LDA gives AgI₂O₈V [#56] a unit cell volume (192 atoms) of 2435 Å³ and a volume per atom of 12.68 Å³.
GGA-PBEsol predicts that MgWO4 [I41/a] has a unit cell volume (24 atoms) of 260.2 Å³.
GGA-PBEsol predicts that NaCl-type AmAs has a unit cell volume of 196.3 Å³ and a number of atoms in the cell of 8.
GGA-PBE predicts that Na₂O₅Si₂ [#37] has a unit cell volume of 512.5 Å³ and a number of formula units Z of 4.
MACE-MPA-0 (machine-learned potential) gives CdZn₄S₅ (cadmium zinc sulfide) [#160] a unit cell volume (hexagonal axes) of 640.0 Å³ and a number of atoms in the cell of 30.
MS2 gives the Sc-Ni-Ga compound ScNiGa₅ [#123] a unit cell volume (7 atoms) of 111.0 Å³.
r²SCAN predicts that Ba₃P₄ (barium phosphide) [#43] has a unit cell volume (56 atoms) of 1702 Å³ and a volume per atom of 30.40 Å³.
r²SCAN gives LuNi₃H (lutetium nickel hydride) [#221] a unit cell volume of 54.90 Å³, a number of atoms in the cell of 5 and a volume per atom of 10.98 Å³.
PET-MAD-S 1.6 (machine-learned potential) predicts that Ag₃CdHg₂P₃S₁₂ [#5] has a unit cell volume (42 atoms) of 1033 Å³ and a volume per atom of 24.59 Å³.
r2SCAN+rVV10 predicts that DyAl2PBr6 [P3] has a unit cell volume (Z = 6) of 1690 Å³.
GGA-PBEsol predicts that the Nb-Mo-Ir compound NbMo₂Ir [#40] has a unit cell volume (16 atoms) of 249.5 Å³ and a volume per atom of 15.59 Å³.
MACE-MPA-0 (machine-learned potential) gives In₂AlP₃ (indium aluminum phosphide) [#119] a unit cell volume (Z = 2) of 293.9 Å³ and a volume per atom of 24.49 Å³.
r2SCAN+rVV10 predicts that Rb₃NaCuI₅ (rubidium sodium copper iodide) [#44] has a unit cell volume of 760.4 Å³ and a number of formula units Z of 2.
MACE-MPA-0+D3(BJ) (machine-learned potential) gives BCl₂CsO₃Zn₂ [#155] a unit cell volume (hexagonal axes, 27 atoms) of 618.7 Å³ and a volume per atom of 22.91 Å³.
GGA-PBEsol predicts that HgGa2SnAs4 [I-42m] has a unit cell volume (16 atoms) of 404.5 Å³ and a volume per atom of 25.28 Å³.
LAK gives CdHgSSe [#160] a unit cell volume (hexagonal axes) of 348.4 Å³ and a number of atoms in the cell of 12.
r2SCAN+rVV10 predicts that Bi17As2 [R3] has a unit cell volume (hexagonal axes) of 3902 Å³, a number of formula units Z of 6 and a volume per atom of 34.23 Å³.
LDA gives Mg₃CdO₄ (magnesium cadmium oxide) [#47] a unit cell volume of 80.51 Å³ and a number of formula units Z of 1.
vdW-DF2 gives MgCdSe₂ (magnesium cadmium selenide) [#160] a unit cell volume (hexagonal axes, 24 atoms) of 719.6 Å³.
LDA predicts that wurtzite SZn has a unit cell volume of 76.18 Å³ and a number of formula units Z of 2.
LDA gives Ge2SSeTe2 [P3m1] a unit cell volume of 135.7 Å³ and a number of atoms in the cell of 6.
HSE gives TiCrSn₂O₈ (titanium chromium tin oxide) [#71] a unit cell volume of 261.7 Å³ and a number of formula units Z of 2.
vdW-DF-C09 gives RbTlSe (rubidium thallium selenide) [#160] a unit cell volume (hexagonal axes, Z = 3) of 328.4 Å³.
r²SCAN predicts that Ag₂HgS₂Se₂Sn [#5] has a unit cell volume (Z = 4) of 844.0 Å³ and a volume per atom of 26.38 Å³.
GGA-PBEsol gives TaNbAsP [Imm2] a unit cell volume of 130.2 Å³ and a number of atoms in the cell of 8.
OFR2 gives HfZrN (hafnium zirconium nitride) [#10] a unit cell volume (6 atoms) of 93.96 Å³ and a volume per atom of 15.66 Å³.
WC predicts that KCuCl₂ (potassium copper chloride) [#166] has a unit cell volume (hexagonal axes) of 420.3 Å³ and a number of formula units Z of 3.
r²SCAN predicts that Mg4Cu3Si2 [P312] has a unit cell volume of 420.9 Å³ and a number of atoms in the cell of 27.
PET-OMat-S (machine-learned potential) predicts that MnCo3 [P4/mmm] has a unit cell volume of 45.67 Å³ and a number of formula units Z of 1.
r²SCAN predicts that Hg4SeTe3 [P3m1] has a unit cell volume of 272.2 Å³ and a number of formula units Z of 1.
PET-MAD-S 1.6+D3(BJ) (machine-learned potential) predicts that AsBrPbSr [#25] has a unit cell volume (4 atoms) of 171.4 Å³.
LDA gives InGaCl6 [C2] a unit cell volume of 370.6 Å³, a number of formula units Z of 2 and a volume per atom of 23.16 Å³.